With r2SCAN+SOC, we obtain for Ag3AuAl4 (P4/mmm) a volume of the conventional unit cell (8 atoms) of 130.9 Å³ and a volume per atom of 16.36 Å³.
With r2SCAN+rVV10, we obtain for K2CdGeSe4 (I-42m) a volume of the conventional unit cell of 429.9 Å³, a number of formula units Z of 2 and a volume per atom of 26.87 Å³.
Calculations on La2Rh2Zn (C2/c) with r2SCAN+rVV10 yield a conventional cell volume (20 atoms) of 433.0 Å³ and a volume per atom of 21.65 Å³.
Calculations on Hf2Ge (I4/mcm) with HSE06 yield a unit cell volume of 232.0 Å³ and a number of atoms in the cell of 12.